Simulation summary

Crystal  Space group  lab value  Method  Result
hcp lithium  -  Li (bcc, Im-3m): shear modulus 4.3 GPa; Li (phase not stated): Young's modulus 11.5 GPa (83 K, low reliability)  r2SCAN  modulus of rigidity (G) 5 GPa; Young's modulus 13 GPa
tetragonal magnesium orthotitanate  -  -  r2SCAN  modulus of rigidity (G) 79 GPa; Young's modulus 203 GPa
V2O3(SeO3)2  P21/c  -  r2SCAN  modulus of rigidity (G) 27.8 GPa; Young's modulus 69.2 GPa; Poisson ratio (ν) 0.24; crystal density 3.85 g/cm³; bulk modulus of elasticity 37.8 GPa; elastic anisotropy index Aᵁ 1.2
KPrP4O12  C2/c  -  r2SCAN  modulus of rigidity (G) 26.0 GPa; Young's modulus 60.4 GPa; Poisson ratio (ν) 0.16; crystal density 3.31 g/cm³; bulk modulus of elasticity 28.8 GPa; elastic anisotropy index Aᵁ 0.59
CuAu-ordered InGaSb2  P-4m2  -  r2SCAN+rVV10  modulus of rigidity (G) 27 GPa; Young's modulus 69 GPa
rhombohedral lanthanum hafnium nitride (LaHfN2)  R-3m  -  r2SCAN  modulus of rigidity (G) 125 GPa; Young's modulus 309 GPa
orthorhombic Ce2Cl3N  Ibam  -  r2SCAN+U  modulus of rigidity (G) 11.5 GPa; Young's modulus 31.9 GPa; Poisson ratio (ν) 0.39; crystal density 4.60 g/cm³; bulk modulus of elasticity 47.8 GPa; elastic anisotropy index Aᵁ 23
tetragonal intermetallic Mg6PdCu  I4/mmm  -  r2SCAN  modulus of rigidity (G) 31.1 GPa; Young's modulus 78.3 GPa; Poisson ratio (ν) 0.26; crystal density 3.49 g/cm³; bulk modulus of elasticity 52.0 GPa; elastic anisotropy index Aᵁ 3.8